Computed values

Al₇P₃As₄ (P1), neutral point defect V_Al (site 6 of 7), supercell size: 28 atoms
functional: revTPSS
computed gap between filled and empty levels: 0.000 eV

ZnWO4 (P2/c), B substituting for Zn, 1 in 4
functional: vdW-DF-C09
computed gap between filled and empty levels: 0.480 eV

Ga₃In₅Se₅S₃ (P3m1), neutral point defect V_Ga (site 1 of 3), supercell size: 48 atoms
functional: r²SCAN+D3(BJ)
remark: doubtful: the moment doesn't fit the electron count, so bands are partly filled on this k-mesh
computed gap between filled and empty levels: 0.000 eV

AlCoMn₂ (F-43m), point defect Li_Al, 1 in every 8 substituted
functional: HSE
remark: doubtful: the moment doesn't fit the electron count, so bands are partly filled on this k-mesh
computed gap between filled and empty levels: 0.000 eV
net spin moment of the cell: 63.75 μB
largest spin moment on one atom: 3.751 μB